1. Rb2MgH4 (Pnma, No. 62), electron carriers: r2SCAN+SOC Seebeck coefficient at 300 K (doping 1e+18 per cm³) -580 μV/K, Seebeck coefficient at 300 K (doping 1e+19 per cm³) -383 μV/K, Seebeck coefficient at 300 K (doping 1e+20 per cm³) -191 μV/K, Seebeck coefficient at 300 K (doping 1e+21 per cm³) -34 μV/K
2. HfNbCSi (P-3m1): PET-OMAD-S (machine-learned potential) shear modulus (Hill average) 100.3 GPa, Young's modulus (Hill average) 253.0 GPa, elastic constant C11 271.8 GPa, elastic constant C12 108.4 GPa, elastic constant C13 137.6 GPa, elastic constant C33 284.9 GPa
3. Au3GaAl2 (P21/m, No. 11): r2SCAN meta-GGA (remark: metallic, and in good metals electrons carry most of the heat) bulk over shear modulus 2.72, longitudinal sound speed 3.82 km/s, transverse sound speed 1.90 km/s, mean sound speed 2.13 km/s, Debye temperature 245 K, minimum lattice thermal conductivity 0.63 W/(m K)
4. BaAsN (C2/m, No. 12): r2SCAN+rVV10 resistivity times mean free path along worst axis 107 ×10⁻¹⁶ Ω m²
5. Zr3Ir2CuGa2Al (Amm2): r2SCAN meta-GGA shear modulus 76.7 GPa, Young's modulus 199 GPa, Poisson ratio 0.30, density 9.68 g/cm³, hydrostatic bulk modulus 162 GPa, universal anisotropy index 0.63
6. YPt7Ge2 (I4/mmm, No. 139): r2SCAN meta-GGA electrons per atom (filled shells, Ge 4p) 2.8, band centre from the Fermi level (filled shells, Ge 4p) -5.12 eV
7. Ca2GeS4 (P21, No. 4), point defect N_S (site 3 of 4), 1 in every 16 substituted: DFT (PBEsol) net spin moment of the cell 1 μB, largest spin moment on one atom 0.472 μB
8. LaTeO3F (P-1), -0.5% uniaxial strain along [100]: TM calculated band gap 3.8 eV